With LDA, we obtain for AlB7N8 (Imm2) a conventional cell volume of 285.3 Å³, a number of atoms in the cell of 32 and a volume per atom of 8.915 Å³.
With GGA-PBEsol, we obtain for ZrTiCrN3 (P3m1) (remark: not the ground state) a conventional cell volume (Z = 1) of 58.76 Å³ and a volume per atom of 9.793 Å³.